Simulation summary

We ran r2SCAN with spin–orbit coupling on YFe2SiB in I4mm and found that its magnetic anisotropy constant is 1.57 MJ/m³ and its magnetic anisotropy energy is 0.33 meV per magnetic atom.